Crystal	Method	Remark	Thermoelectric power at room temperature [μV K⁻¹]
amorphous W40Ni25P25Si10	r²SCAN	a learned potential made the glass; not converged	-1.9
amorphous Mo68Ta26Si6	r²SCAN	a learned potential made the glass; some cells are partly ordered; not converged	0.1